Computed values

- GaN/In<sub>0.0625</sub>Al<sub>0.5</sub>Ga<sub>0.4375</sub>N interface, strained to GaN (10−10): HSE06 + spin-orbit coupling (remark: this method failed a lab check: barrier for holes) VBO (first layer − the second layer) 0.145 eV
- tetragonal Al2 Co1 Mn1 [P4/mmm]: DFT (r2SCAN) √⟨u²⟩ per Cartesian component for Mn at 298 K 0.066 Å, √⟨u²⟩ per Cartesian component for Co at 298 K 0.064 Å, √⟨u²⟩ per Cartesian component for Al at 298 K 0.067 Å
- amorphous hafnium-silicon-oxygen (16.7 at.% Hf, 16.7 at.% Si and 66.7 at.% O), Pt<sub>i</sub>, mean over sites, Fermi level at the valence band's top, against fcc Pt: DFT (r2SCAN) (remark: the same calculation in HSE06 failed its lab check; a learned potential made the glass) E<sub>f</sub> (q = +3) -0.31 eV, E<sub>f</sub> (q = +2) -0.57 eV, E<sub>f</sub> (q = +1) 0.96 eV, E<sub>f</sub> (q = 0) 2.57 eV, E<sub>f</sub> (q = -1) 6.09 eV
- rhombohedral Ca2 In1 Pt3 [R-3m]: DFT (r2SCAN) V/N 19.9 Å³ per atom